First-principles data

Within r2SCAN meta-GGA, Bi2CuPd8 in C2/m is found to have a unscreened plasma energy of free electrons of 4.46 eV, a least unscreened plasma energy over polarisations of 4.09 eV, a plasmonic quality −ε1/ε2 at 633 nm of 0.42, a sunlight absorbed by an opaque piece of 35 %, a daylight through a 10 nm film of 28 % and a width of hyperbolic range of 0.00 eV. Ag5S6Sr2Y in C2/m was studied in r2SCAN meta-GGA, where its elastic constant (C44) equals 8.6 GPa, its elastic constant (C55) equals 26.1 GPa, its elastic constant (C66) equals 25.8 GPa, its elastic constant (C15) equals 7.8 GPa, its elastic constant (C25) equals -2.9 GPa and its elastic constant (C35) equals 7.2 GPa. CrHfN3W in P3m1 (at the lattice parameters of CrTiWN3) was studied in TM, where its density of states within about 0.2 eV of the Fermi level equals 0.436 states/eV per atom. Within r2SCAN meta-GGA, LaMg2MnN4 in Pmn2_1 is found to have an electron effective mass of 2.10 m_e.